Simulation summary

Mn4Ni5 (I4/mmm)
functional: PBEsol
remark: not the ground state; doubtful
unit cell volume: 185.4 Å³
number of atoms in the cell: 18
volume per atom: 10.30 Å³

Hf3ZrCu4 (P4/mmm)
functional: PBEsol
conventional cell volume: 131.2 Å³
number of formula units Z: 1
volume per atom: 16.40 Å³

YAu (Cmcm)
functional: r2SCAN+SOC
volume of the unit cell: 189.1 Å³
number of atoms in the cell: 8

Rb2PbZnF6 (Fm-3m)
functional: HSE06
unit-cell volume: 712.0 Å³
number of atoms in the cell: 40

Na2MnP5O15 (P21/m)
functional: r2SCAN+U
unit-cell volume (46 atoms): 599.8 Å³

KCuHgS2 (I-4m2)
functional: r2SCAN
cell volume: 224.2 Å³
number of atoms in the cell: 10

Ca3AsClBr2 (P4/mmm)
functional: PBEsol
unit cell volume: 196.0 Å³
number of formula units Z: 1

InMgBi (P4/nmm)
functional: PBEsol
cell volume V (6 atoms): 167.3 Å³

MgTi5O10 (P21/m)
functional: r2SCAN
unit cell volume: 367.7 Å³
number of atoms in the cell: 32

La3Bi5O12 (I-43m)
functional: r2SCAN
unit cell volume: 1464 Å³
number of atoms in the cell: 80

MnCoSe (F-43m)
functional: PBEsol
unit cell volume (Z = 4): 169.1 Å³

Mg3SnSe4 (I-42m)
functional: PET-OMAD-S (machine-learned potential)
cell volume V: 459.5 Å³
number of formula units Z: 2

CdHg3Te4 (P-43m)
functional: r2SCAN
volume of the unit cell: 283.7 Å³
number of formula units Z: 1
volume per atom: 35.46 Å³

In3AlGaSb5 (Cm)
functional: PET-MAD-S 1.6+D3(BJ) (machine-learned potential)
cell volume V (20 atoms): 640.1 Å³
volume per atom: 32.00 Å³

Ti2CN (C2/m)
functional: PBEsol
unit cell volume (Z = 4): 153.5 Å³

NaScTi2O6 (Pm)
functional: r2SCAN
volume of the unit cell: 416.4 Å³
number of atoms in the cell: 40
volume per atom: 10.41 Å³